crystal, space group, theory, volume of the conventional unit cell (hexagonal axes) [Å³], number of formula units Z
rhombohedral AgBiP₂Se₆, #146, optB86b-vdW, 764.4, 3